Calculated properties

Mn$_2$GaS$_4$ (space group Fd-3m) | r²SCAN | net moment: 1.3 μB/atom
NaLiV$_2$O$_6$ (space group C2/c) | r2SCAN+U | energy of formation: -2.4 eV/atom
ZrMoN2 (space group P-6m2) | GGA-PBEsol | lowest optical phonon at the zone centre (negative if imaginary): 135.9 cm⁻¹ | resistivity from phonons at 300 K (along c): 96.21 μΩ cm | electrons' mean free path at 300 K: 1.965 nm
10^17.3 cm⁻³ As-doped CdTe from growth at 420 °C and anion share 0.2 | VASP (PBEsol) | log10 of the holes per cm³: 17.24 | acceptor level: 0.0498 eV | log10 of the solubility per cm³: 18.64 | supersaturation: -0.250 eV